DFT results

BaMg2Ag2Ga2 (space group R-3m, #166); r2SCAN meta-GGA; states at the Fermi level: 0.57 per eV per atom
TbRuSi (space group Pnma, #62); r2SCAN meta-GGA; superconducting gap without 4f moments: 0.33 meV; gap spread without 4f moments: 27 %; London penetration depth without 4f moments: 85 nm; coherence length without 4f moments: 110 nm; Sommerfeld coefficient with phonon enhancement: 8.8 mJ/(K² mol of formula units); states of both spins at Fermi level: 0.80 per eV per atom
LaIr2B2N (space group I4/mmm), -0.8% uniaxial strain along [001]; DFT-LDA; density of states within about 0.2 eV of the Fermi level: 0.177 states/eV per atom; energy relative to the unstrained cell: 0.642 meV/atom; uniaxial stress, positive in tension: -1.969 GPa
Mg6Zn5Sn (space group Immm, #71); r2SCAN meta-GGA; width of hyperbolic range: 0.00 eV; mean interband ε2 from 800 to 2500 nm: 38
ZnMo2O4 (space group P1, #1); HSE06 hybrid DFT; calculated least direct gap: 2.50 eV
Cu12Zn3Si (space group P4/mmm); r2SCAN meta-GGA; plasma frequency: 7.39 eV; rms Fermi velocity: 9.31 ×10⁵ m/s; resistivity times mean free path: 8.68 ×10⁻¹⁶ Ω m²; lowest plasma frequency: 7.06 eV; highest plasma frequency: 7.55 eV; resistivity times mean free path along best axis: 8.30 ×10⁻¹⁶ Ω m²
LiNiH3 (space group Pm-3m), (110) surface, ending in LiNiH over 2 H; r2SCAN meta-GGA; work function: 4.14 eV
Mg2ZnAs2 (space group P3m1); r2SCAN meta-GGA; density: 4.38 g/cm³; energy above competing phases: 9 meV/atom; cohesive energy: 2.73 eV/atom
NaTl2CrCl6 (space group P-3m1, #164), (10-10)-oriented surface, 11.9 Å film; HSE06 hybrid DFT; largest spin moment on one atom: 2.870 μB
InGaF6 (space group P-31c, #163); r2SCAN meta-GGA; mean Bader charge (In): 2.26 e; mean Bader charge (Ga): 2.23 e; mean Bader charge (F): -0.75 e
CrOSe (space group C2/m); r²SCAN + spin-orbit coupling; orbital moments (spins along b, Cr): -0.024 μB; orbital moments (spins along b, Se): 0.003 μB
BaPd2Al9 (space group P6/mmm, #191); r2SCAN meta-GGA; volume: 19.4 Å³ per atom
Sr5Mn5O13 (space group P4/m); r²SCAN+U shifted to the HSE06 gap; calculated onset above band gap: 0.01 eV; onset of direct absorption at 10 per μm: 2.35 eV; direct absorption at 589 nm: 3.1 per μm; efficiency of an ideal solar cell 0.5 μm thick by direct absorption: 21.7 %
Cs2Rb3InI6 (space group C2/m, #12); r²SCAN+rVV10; nearest neighbours (In–I): 3.57 Å; nearest neighbours (Rb–I): 3.60 Å; nearest neighbours (Cs–I): 3.77 Å
Y3Fe3Sc2O12 (space group Ia-3d); r²SCAN+U; energy of formation: -3.13 eV per atom
pyrite-type ruthenium ditelluride; r2SCAN meta-GGA; highest phonon frequency: 260 cm-1; highest longitudinal phonon frequency at gamma: 260 cm-1; mean phonon frequency: 165 cm-1; Debye temperature of the mean phonon frequency: 316 K; widest phonon gap: 0 cm-1; zero point energy: 30.6 meV/atom
NbVFe4 (space group F-43m); r2SCAN meta-GGA; mean Bader charge (Nb): 0.93 e; mean Bader charge (V): 0.91 e; mean Bader charge (Fe): -0.46 e
ScSiSe3 (space group P-31m, #162); TASK; calculated excess of the least direct gap over the band gap in TASK: 0.00 eV
Sc3SbTe3 (space group P2/m, #10); r²SCAN+rVV10; volume: 28.8 Å³ per atom
Ag2Zr(PO4)2 (space group P-3, #147); r2SCAN meta-GGA; bulk modulus: 72 GPa
Cu2CSe3 (space group C2); r²SCAN+rVV10; density: 5.45 g/cm³; energy above competing phases: 93 meV/atom; cohesive energy: 4.06 eV/atom; states at Fermi level: 0.34 per eV per atom
Fe3Co4Ir (space group P4/mmm, #123); r2SCAN meta-GGA; electrons per atom (filled shells, Fe 3d): 6.6; band centre from the Fermi level (filled shells, Fe 3d): -3.45 eV; electrons per atom (filled shells, Co 3d): 7.7; band centre from the Fermi level (filled shells, Co 3d): -3.05 eV; electrons per atom (filled shells, Ir 5d): 8.1; band centre from the Fermi level (filled shells, Ir 5d): -3.71 eV
Nb3Te3Se (space group P63/m), random alloy; r²SCAN+rVV10; energy of formation: -0.66 eV per atom
KGaSnSe4 (space group I222, #23), on the r2SCAN+rVV10 structure; G₀W₀@PBE; calculated band gap: 3.04 eV [observed: KGaSnSe4 (β, monoclinic): band gap = 1.73 eV (composition K0.996Ga1.038Sn0.963Se4)]
CaLaMgIn (space group F-43m); r2SCAN meta-GGA; plasma frequency: 2.88 eV; rms Fermi velocity: 4.89 ×10⁵ m/s; resistivity times mean free path: 30.7 ×10⁻¹⁶ Ω m²
two-layer PtSeS; r²SCAN+rVV10 (remark: this method failed a lab check: work of separation); work of separation: 0.340 J/m²
Ba2Cu2Cd2S5 (space group C2/m, #12), at 300 K; r2SCAN meta-GGA; lattice thermal conductivity: 1.6 W/(m K); isotopically pure lattice thermal conductivity: 1.6 W/(m K); lattice thermal conductivity in 100 nm grains: 1.2 W/(m K); lattice thermal diffusivity: 0.92 mm²/s; isochoric heat capacity: 1.69 MJ/(m³ K); heat capacity weighted anharmonic linewidth percent of frequency: 3.6
YSc2Pt (space group Cmcm, #63); r2SCAN meta-GGA (remark: metallic, and in good metals electrons carry most of the heat); bulk over shear modulus: 2.84; longitudinal sound speed: 4.03 km/s; transverse sound speed: 1.97 km/s; mean sound speed: 2.21 km/s; Debye temperature: 229 K; minimum lattice thermal conductivity: 0.53 W/(m K)
MgCoTeO6 (space group P-31c, #163); r²SCAN+U; isochoric specific heat at 298 K: 0.516 J/(g K)
C12H13O9Rb (space group P-1, #2); r²SCAN+rVV10; energy above hull: 152 meV/atom; cohesive energy: 4.95 eV/atom; density: 2.02 g/cm³
LaCu2GaSi (space group I4mm, #107); r2SCAN meta-GGA; elastic constant (C11): 193 GPa; elastic constant (C12): 48.0 GPa; elastic constant (C13): 72.3 GPa; elastic constant (C33): 152 GPa; elastic constant (C44): 65.9 GPa; elastic constant (C66): 53.5 GPa
Sc4Cu3Ag (space group P4/mmm, #123); r2SCAN meta-GGA; states at the Fermi level: 0.64 per eV per atom